## tetragonal NbV5Sn2 in P-4m2
AM05 results
volume of the unit cell (Z = 1): 123.2 Å³

## hexagonal RbYTe2 in P63/mmc
r2SCAN meta-GGA results
volume of the unit cell (8 atoms): 300.8 Å³

## hafnon (hafnium silicate)
PET-OMat-S (machine-learned potential) results
volume of the unit cell: 263.3 Å³
number of formula units Z: 4

## rhombohedral NaBiTiSnO6 in R3
DFT (PBEsol) results
volume of the unit cell (hexagonal axes, Z = 3): 367.1 Å³

## BaSr2Pb3S6 in C2/m
r2SCAN meta-GGA results
volume of the unit cell (Z = 2): 675.8 Å³

## rhombohedral Be2Zn5S7 in R3m
r2SCAN+rVV10 results
volume of the unit cell (hexagonal axes): 753.4 Å³
number of atoms in the cell: 42
volume per atom: 17.94 Å³

## rhombohedral Na2SiTeO6 in R3
SevenNet-0 (machine-learned potential) results
volume of the unit cell (hexagonal axes, Z = 3): 357.0 Å³

## InGe2SbO8 in C2/c
r2SCAN meta-GGA results
volume of the unit cell: 503.0 Å³
number of formula units Z: 4

## triclinic Ta2In2O2BrCl7 in P1
rev-vdW-DF2 results
volume of the unit cell: 340.3 Å³
number of formula units Z: 1

## rhombohedral Cd2Pb2S3Te in R3m
optB88-vdW results
volume of the unit cell (hexagonal axes): 813.9 Å³
number of formula units Z: 3

## triclinic NaBaAgSnTe3S in P1
DFT (PBEsol) results
volume of the unit cell: 249.8 Å³
number of atoms in the cell: 8

## tetragonal Ca2TiSnO6 in P4/mmm
r2SCAN meta-GGA results
volume of the unit cell (Z = 1): 122.6 Å³

## tetragonal RbK3Mn2F12 in P-4m2
r2SCAN+U results
volume of the unit cell: 277.4 Å³
number of formula units Z: 1

## monoclinic TiSnSe4 in P2/m
PBE+D3(BJ) results
volume of the unit cell: 140.2 Å³
number of atoms in the cell: 6

## tetragonal Pb4Se3Te in P4mm
DFT-LDA results
volume of the unit cell: 227.7 Å³
number of atoms in the cell: 8

## hexagonal InGa2N3 in P63mc
r2SCAN meta-GGA results
volume of the unit cell (Z = 2): 153.5 Å³

## rhombohedral Zr2V3Ir in R-3m
mBEEF results
volume of the unit cell (hexagonal axes, 18 atoms): 292.3 Å³

## TaIrAuAl in P4/nmm
r2SCAN meta-GGA results
volume of the unit cell: 127.3 Å³
number of formula units Z: 2

## orthorhombic Y4Ni4Si7 in Cmcm
r2SCAN meta-GGA results
volume of the unit cell: 992.4 Å³
number of formula units Z: 4
volume per atom: 16.54 Å³

## LaPtGe3 in I4mm
PET-OMAD-S (machine-learned potential) results
volume of the unit cell: 197.7 Å³
number of formula units Z: 2
volume per atom: 19.77 Å³

## rhombohedral GaGeSe in R-3m
r2SCAN+rVV10 results
volume of the unit cell (hexagonal axes): 433.3 Å³
number of formula units Z: 6
volume per atom: 24.07 Å³

## Ti2MoRu in P4/mmm
r2SCAN meta-GGA results
volume of the unit cell (Z = 1): 60.16 Å³

## monoclinic MnGaO2(OH)·H2O in Pc
r2SCAN+U+rVV10 results
volume of the unit cell: 173.9 Å³
number of atoms in the cell: 18
volume per atom: 9.660 Å³

## orthorhombic Y4OS3 in Cmmm
HSE06 hybrid DFT results
volume of the unit cell: 306.2 Å³
number of formula units Z: 2

## cubic RuCo in Pm-3m
DFT (PBEsol) results
volume of the unit cell: 24.04 Å³
number of atoms in the cell: 2

## Ca2HgCdMo4O16 in P-4
r2SCAN+rVV10 results
volume of the unit cell (24 atoms): 303.1 Å³

## C3Si5 in Cmm2
GFN1-xTB (tight binding) results
volume of the unit cell (Z = 2): 213.0 Å³

## ZrTiPd6 in P4/mmm
r2SCAN meta-GGA results
volume of the unit cell (8 atoms): 123.0 Å³

## trigonal HgAlSF in P3m1
HSE06+D3 results
volume of the unit cell: 97.59 Å³
number of atoms in the cell: 4
volume per atom: 24.40 Å³

## tetragonal MnFeAs in P4/nmm
r2SCAN meta-GGA results
volume of the unit cell (Z = 2): 87.96 Å³
volume per atom: 14.66 Å³

## tetragonal FePd6Au in P4/mmm
DFT (PBE) results
volume of the unit cell (8 atoms): 122.9 Å³

## CrB-type nickel monoboride
RPBE results
volume of the unit cell (Z = 4): 66.08 Å³